Computed values

PBEsol run on zinc-blende BeSe, at 20 GPa finished: theoretical min. direct gap = 4.895 eV; vs experiment: BeSe (zincblende, F-43m) at ambient pressure: smallest direct gap 5.5 eV (direct gap at zone centre)
PBEsol run on molybdenum phosphide MoP (I4_1md, no. 109), on the lattice of TaP finished: lowest q = 0 optical phonon frequency ν_opt (minus sign if imaginary) = 135.3 cm^-1